First-principles data

We ran r2SCAN meta-GGA on cubic Zr4Zn2C (Fd-3m) and found that its energy above the convex hull is 50 meV/atom, its cohesive energy (E_coh) is 5.23 eV per atom, its DOS(EF) is 0.52 per eV per atom, its bare electronic specific heat coefficient γ is 8.61 mJ/(mol K²) and its ρ is 6.82 g/cm³.

When hexagonal Ta2V3Rh (P6_3/mmc) is calculated with r2SCAN meta-GGA, the energy above the convex hull is 0.0 meV/atom, the cohesive energy (E_coh) is 6.21 eV per atom, the DOS(EF) is 0.86 per eV per atom, the bare electronic specific heat coefficient γ is 12.24 mJ/(mol K²), the ρ is 11.42 g/cm³ and the energy of formation including the spin-orbit interaction is -0.318 eV per atom.

When HfCuSi (P4/nmm) is calculated with r2SCAN meta-GGA, the energy above the convex hull is 0.0 meV/atom, the cohesive energy (E_coh) is 5.62 eV per atom, the DOS(EF) is 0.31 per eV per atom, the bare electronic specific heat coefficient γ is 2.19 mJ/(mol K²), the ρ is 9.89 g/cm³ and the energy of formation including the spin-orbit interaction is -0.643 eV per atom.

We ran r2SCAN meta-GGA on orthorhombic Ca2PdGe (Amm2) and found that its energy above the convex hull is 79 meV/atom, its cohesive energy (E_coh) is 3.74 eV per atom, its DOS(EF) is 0.57 per eV per atom, its bare electronic specific heat coefficient γ is 5.36 mJ/(mol K²) and its ρ is 4.28 g/cm³.

We ran r2SCAN meta-GGA on monoclinic La3RhIr (C2/m) and found that its energy above the convex hull is 21 meV/atom, its cohesive energy (E_coh) is 5.59 eV per atom, its DOS(EF) is 0.62 per eV per atom, its bare electronic specific heat coefficient γ is 7.30 mJ/(mol K²), its ρ is 7.88 g/cm³ and its energy of formation including the spin-orbit interaction is -0.694 eV per atom.

When orthorhombic CaMgPd (Pnma) is calculated with r2SCAN meta-GGA, the energy above the convex hull is 0.0 meV/atom, the cohesive energy (E_coh) is 3.23 eV per atom, the DOS(EF) is 0.40 per eV per atom, the bare electronic specific heat coefficient γ is 2.82 mJ/(mol K²) and the ρ is 4.23 g/cm³.

We ran r²SCAN+rVV10 on Bi3AsTe2 (C2/c) and found that its energy above the convex hull is 121 meV/atom, its cohesive energy (E_coh) is 2.67 eV per atom, its DOS(EF) is 0.47 per eV per atom, its bare electronic specific heat coefficient γ is 6.66 mJ/(mol K²), its ρ is 8.60 g/cm³ and its energy of formation including the spin-orbit interaction is -0.038 eV per atom.

We ran r2SCAN meta-GGA on rock-salt mercury selenide (HgSe) (Fm-3m) and found that its energy above the convex hull is 144 meV/atom, its cohesive energy (E_coh) is 1.61 eV per atom, its DOS(EF) is 0.59 per eV per atom, its bare electronic specific heat coefficient γ is 2.78 mJ/(mol K²), its ρ is 9.83 g/cm³ and its energy of formation including the spin-orbit interaction is -0.119 eV per atom. Experimentally, HgSe (F-43m) has a cohesive energy of 1.82 eV per atom (298 K) and a formation enthalpy of -10.4 kcal/mol (298 K). Experimentally, HgSe (cubic, F-43m) has a density of 8.21 g/cm³ (298 K).